With MACE-MPA-0 (machine-learned potential), we obtain for PbMgSSe (Pmm2) a unit cell volume of 108.2 Å³ and a number of formula units Z of 1.

Calculations on layered perovskite LiLaTiO4 with HSE yield a cell volume V (Z = 2) of 170.5 Å³.